Simulation summary

Calculations on Sn2SeBr2 (R-3m) with r2SCAN+rVV10 yield a cell volume (hexagonal axes) of 465.6 Å³ and a number of formula units Z of 3. With optB86b-vdW, we obtain for B1 potassium fluoride a unit-cell volume of 151.1 Å³, a number of atoms in the cell of 8 and a volume per atom of 18.89 Å³. Calculations on BST50 (P4/mmm) with PBE yield a conventional cell volume of 126.8 Å³ and a number of atoms in the cell of 10. Calculations on phosphorus tribromide (P63) with r2SCAN+D3(BJ) yield a unit cell volume of 266.9 Å³ and a number of formula units Z of 2. Calculations on LaSBr (P21/c) with PBE yield a unit cell volume of 366.0 Å³ and a number of atoms in the cell of 12. With PET-OMat-S (machine-learned potential), we obtain for sinoite (disilicon dinitride oxide) a volume of the unit cell (Z = 4) of 243.2 Å³ and a volume per atom of 12.16 Å³. Calculations on BiTaO4 (I41/amd) with SevenNet-0 (machine-learned potential) yield a unit cell volume (Z = 4) of 387.5 Å³. Calculations on Hg2SnSiAs4 (I-4) with r2SCAN+rVV10 yield a unit cell volume of 414.1 Å³ and a number of atoms in the cell of 16. Calculations on 1T-niobium ditelluride with r2SCAN+rVV10 yield a unit cell volume of 81.57 Å³ and a number of formula units Z of 1. With WC, we obtain for Mg2Y intermetallic (P63/mmc) a unit cell volume (6 atoms) of 155.6 Å³. With r2SCAN+D3(BJ), we obtain for TaAu intermetallic (P4/mmm) a unit cell volume (2 atoms) of 34.12 Å³. Calculations on β-tin Ge (I41/amd) with PBE yield a volume of the conventional unit cell (4 atoms) of 77.12 Å³. With PBE, we obtain for HgCdSeTe (Pmm2) a cell volume V (4 atoms) of 132.7 Å³. Calculations on FeCoNi4 intermetallic (Pmm2) with PBEsol yield a unit cell volume of 63.09 Å³, a number of atoms in the cell of 6 and a volume per atom of 10.52 Å³. Calculations on Pd2W2Mo3N3 (P3m1) with r2SCAN yield a unit cell volume of 122.3 Å³, a number of atoms in the cell of 10 and a volume per atom of 12.23 Å³. With PBE, we obtain for Cu2SnMoTe6 (R3) a conventional cell volume (hexagonal axes) of 849.1 Å³ and a number of atoms in the cell of 30. Calculations on the copper zirconium fluoride Cu2ZrF8 (I422) with PBEsol yield a unit-cell volume of 282.9 Å³ and a number of atoms in the cell of 22. With r2SCAN+D3(BJ), we obtain for TaIrRhZn intermetallic (Imm2) a cell volume V (Z = 2) of 115.9 Å³. With PET-OMat-S (machine-learned potential), we obtain for YNbPd (I4mm) a conventional cell volume of 125.3 Å³ and a number of atoms in the cell of 6. Calculations on the gallium aluminum arsenide GaAlAs2 (Pmn21) with SevenNet-l3i5+D3(BJ) (machine-learned potential) yield a volume of the unit cell of 183.5 Å³ and a number of atoms in the cell of 8. Calculations on the yttrium indium nitride YIn4N5 (I-4m2) with r2SCAN+rVV10 yield a cell volume of 319.6 Å³ and a number of atoms in the cell of 20. Calculations on the barium mercury fluoride Ba2HgF6 (Immm) with r2SCAN yield a cell volume of 320.6 Å³, a number of formula units Z of 2 and a volume per atom of 17.81 Å³. Calculations on Zr2CoIn8 (P4/mmm) with r2SCAN yield a unit cell volume (Z = 1) of 234.9 Å³ and a volume per atom of 21.36 Å³. With r2SCAN+SOC, we obtain for Ti3C2 (P-3m1) a unit cell volume (Z = 1) of 60.35 Å³.